DFT results

[r²SCAN] In2CrTeO8 (Cmmm), at 600 K: lattice thermal conductivity within one 100 nm grain (a) = 7.3 W/(m K), lattice thermal conductivity within one 100 nm grain (b) = 4.1 W/(m K), lattice thermal conductivity within one 100 nm grain (c) = 7.2 W/(m K)
[r2SCAN+rVV10] Nb2Mo2S3Se5 (Cm), sheet, 1 layer: cleavage energy = 0.39 J/m²